Computed values

Compound	Symmetry	Theory	Remark	Net moment [μB/formula unit]
RhCaF6	R-3, No. 148	DFT-LDA	-	1.00
MgAg2GeTe4	Pc, No. 7	HSE	-	0.00
KLiHfSe3	Cmcm	r²SCAN	-	0.00
BiAl2P	I-42d, No. 122	r²SCAN	-	0.00
CsInH4	I-42m	r2SCAN+rVV10	-	0.00
TiBr2 (titanium(II) bromide)	P-3m1, No. 164	SCAN	in its own antiferromagnetic order	0.00
GaNdSrO4	I4mm, No. 107	r²SCAN	4f moments left out	0.00
Mn3HgTe4	R3m	GGA-PBEsol	not the ground state	14.75
CdCrO3	Pnma	PBE+U	other calculations of this phase find no net moment	2.0
AlNdSrO4	I4mm, No. 107	r²SCAN	4f moments left out	0.00
HfMgTeO6	P4_2nm, No. 102	r²SCAN	-	0.00
Mn6AuP7O24	P2_1/m, No. 11	r2SCAN+U	-	0.00
Cu3Li4Ge2C6	P3, No. 143	r²SCAN	-	0.00
SnNi5CsSe2	P4/mmm, No. 123	GGA-PBE	-	0.00
CuTa2O6 (copper(II) tantalate)	C2/m, No. 12	r2SCAN+U	-	0.00
Al3Pt12Ta	P4/mmm, No. 123	r²SCAN	-	0.00